r2SCAN meta-GGA gives tetragonal AlCuMg2 [P4mm] a density of states within about 0.4 eV of the Fermi energy of 0.323 states/eV per atom. DFT-LDA predicts that LiNb2O4 [Pnnm] has a density of states within about 0.4 eV of the Fermi energy of 0.488 states/eV per atom. HSE12 predicts that orthorhombic In3Ag3Y3Sr2Ba [Imm2] has a density of states within about 0.4 eV of the Fermi energy of 0.495 states/eV per atom. DFT (PBEsol) predicts that substitutional Al on the Ge site (Al_Ge) in hexagonal AgScGe [P-6m2] (1 in every 12 substituted) has a density of states within about 0.4 eV of the Fermi energy of 0.388 states/eV per atom. r2SCAN+rVV10 gives substitutional Pd on the Co site (Pd_Co) in hexagonal CoIrMn6 [P-6m2] (1 in every 6 substituted) a density of states within about 0.4 eV of the Fermi energy of 1.018 states/eV per atom. DFT (PBEsol) gives a neutral Cu-on-Mg antisite (site 1 of 2) in Mg4Pt5Cu [P4/mmm] (40-atom cell) a density of states within about 0.4 eV of the Fermi energy of 0.300 states/eV per atom. MS1 gives hexagonal Ta3C2S [P6_3/mmc] a density of states within about 0.4 eV of the Fermi energy of 0.319 states/eV per atom. r2SCAN meta-GGA gives monoclinic ordered Ta2.5Nb1.5N3 [C2/m] a density of states within about 0.4 eV of the Fermi energy of 0.327 states/eV per atom, an isotropic shear modulus μ (Hill approximation) of 167.6 GPa, a Young's modulus (Voigt–Reuss–Hill average) of 427.9 GPa, a Poisson's ratio (Voigt–Reuss–Hill average) of 0.276, an aggregate compressional wave velocity VP of 6.524 km s⁻¹ and an aggregate shear-wave velocity VS of 3.627 km s⁻¹.